Calculated properties

[DFT-r2SCAN] Sc5Co2Zn (I4/mcm): avg. spin mag. moment per Co integration sphere = 0.64 Bohr magnetons